Computed values

| Formula | Symmetry | Functional | CBM effective mass [m0] |
|---|---|---|---|
| C$_{13}$H$_{11}$N$_3$O$_7$ | #4 | r2SCAN+rVV10 | 12.00 |